Computed values

crystal	symmetry	case	theory	remark	result	measured
Ag4SiSe4	Cm, #8	-	r2SCAN	-	hole effective mass at 14 degrees from the crystallographic c direction 0.94 m_0; effective mass of holes in the b direction 1.6 m_0; hole effective mass mh* at 14° from the (100) normal 3.9 m_0	-
Cs4AcU3Se8	R-3m	-	r²SCAN+rVV10	-	Bader volume averaged over Cs sites 38.9 Å3; Bader volume averaged over Ac sites 25.9 Å3; Bader volume averaged over U sites 23.5 Å3; Bader volume averaged over Se sites 39.1 Å3	-
manganese indium fluoride (MnInF3)	Ama2, #40	-	r²SCAN+U	-	energy above the convex hull 126 meV per atom; calculated density 4.06 g/cm³	-
TlMnSbS3	P21/m, #11	-	r²SCAN+rVV10	-	volume per atom 26.5 Å^3/atom	-
PbTiTeO6	P-31c, #163	-	r²SCAN shifted to the HSE06 gap	-	theoretical absorption edge offset above Eg 1.25 eV; photon energy hν at the 10 per micron onset of direct absorption 4.37 eV; absorption coefficient at 589 nm from direct transitions 0.00 per μm; ideal solar cell efficiency for a 0.5 μm thick absorber with direct absorption only 3.5 %	-
C17H13F3O5S	P-1, #2	at 2 GPa	r²SCAN+D3(BJ)	-	theoretical minimum direct band gap 1.809 eV	-
lead tin sulfide (PbSnS2)	Amm2, #38	-1% biaxial strain in the (001) plane	rVV10	-	theoretical electronic band gap 0.44 eV	unstrained PbSnS2 (Pnma): optical gap 1.05 eV
intermetallic Ni5Ir2Zn	Fmm2, #42	-	r2SCAN	-	(ρλ)_max (worst transport axis) 12.6 ×10⁻¹⁶ Ω m²; current spin polarization 51 %	-
Sn2MoSiO6	R3, #146	-	r²SCAN+rVV10	-	lowest ω_opt(Γ) (< 0 if imaginary) -970.7 cm-1	-
scandium vanadium silicide (Sc2V3Si4)	P21/c, #14	-	r2SCAN	-	formation energy -0.78 eV atom⁻¹	-
scheelite-type lithium gadolinium fluoride	-	-	revPBE+D3	-	compression modulus 76 GPa	bulk modulus 76 GPa (Birch-Murnaghan fit)
barium copper vanadium oxide (BaCuV2O7)	Pnma, #62	-	r²SCAN+U	-	formation energy -2.38 eV atom⁻¹	-
orthorhombic Sr2Si(100)/cubic BeSe(110) heterointerface	-	-	r²SCAN+rVV10 with HSE06 band edges	-	valence band lineup (Sr2Si measured from BeSe) 2.58 eV; conduction band lineup (Sr2Si measured from BeSe) 0.0397 eV	-
niobium gold carbide (Nb3AuC2)	P63/mmc, #194	-	r2SCAN	-	color coordinate L* 80; a* 0.00; color parameter b* 7; C*ab 7	-
MoAl12	Im-3	-	r2SCAN	-	compression modulus 96 GPa	-
Y2RhZn16	R3m	-	r2SCAN	-	color coordinate L* 80; a* 1; color parameter b* -1; C*ab 2	-
barium calcium molybdenum oxide (BaCa2MoO6)	R-3, #148	-	r²SCAN shifted to the HSE06 gap	-	refractive index perpendicular to the c axis at 589 nm 2.07; index of refraction along c at a wavelength of 589 nm 2.02	-
La2Y2Ge2O	I4/mmm, #139	-	r2SCAN	-	shear modulus 45.5 GPa; E-modulus 114 GPa; ν 0.25; calculated density 5.97 g/cm³; bulk modulus (K) 75.4 GPa; elastic anisotropy (universal index) 0.47	-
Al6SbAs5	Cm, #8	-	r2SCAN	-	volume per atom 24.8 Å^3/atom	-
C26H24CuN6O6	P-1, #2	-	r²SCAN+rVV10	-	principal component of the electric field gradient at the copper site -7.82 ×10²¹ V/m²; asymmetry parameter of the electric field gradient at Cu 0.23; absolute value of the nuclear quadrupole coupling constant of copper 41.6 MHz; highest-frequency Cu NQR line 21.0 MHz	-
intermetallic Mg3Y2Mn	P4/mmm, #123	-	rMS-RPBEl	doubtful: it relaxed to a cell whose proportions differ from the given one's by over 8%	magnetization M 0.71 μB/atom	-
barium silver tin antimonide (Ba2Ag3SnSb4)	P-4m2, #115	-	r²SCAN+rVV10	-	unscreened free-carrier plasma energy ħω_p 4.36 eV; lowest principal unscreened plasma frequency 0.75 eV; lowest-energy plasmon 11.02 eV; αs (opaque sample) 48 %; T_vis of a 10 nm film 27 %; energy width ΔE of the hyperbolic window 0.63 eV	-
barium strontium gold nitride (BaSrAuN)	Cmcm, #63	-	r²SCAN+rVV10	-	pressure derivative of the band gap -9.1 meV/GPa; theoretical ∂Eg/∂(ln V) 0.44 eV; theoretical volume deformation potential of the minimum direct band gap 0.51 eV; bulk modulus (K) 48.7 GPa	-
Mg3Si9B36C	R3m, #160	at 600 K	r2SCAN	-	CV/V 3.48 MJ/(m³ K)	-